At the DFT-r2SCAN level, the (111) surface of Y3SnC [Pm-3m] (ending in half a plane of C over Y3Sn) shows a surface energy γ of 1.56 J/m^2. According to HSE06 + SOC, hole transport in Al₂WO₆ [P3̄1m] has a 300 K Seebeck coefficient when doped to 1e+18 carriers per cubic centimeter of 520 μV/K, a 300 K Seebeck coefficient when doped to 1e+19 carriers per cubic centimeter of 324 μV/K, a 300 K Seebeck coefficient when doped to 1e+20 carriers per cubic centimeter of 148 μV/K and a 300 K Seebeck coefficient when doped to 1e+21 carriers per cubic centimeter of 70 μV/K.